* Ca2MgZn4In3 (P-4m2): DFT (r2SCAN) optical absorption per unit volume of a small spherical particle in water between 400 and 700 nm 16 μm²/μm³, optical absorption per unit volume of a small spherical particle in water between 700 and 1350 nm 7.0 μm²/μm³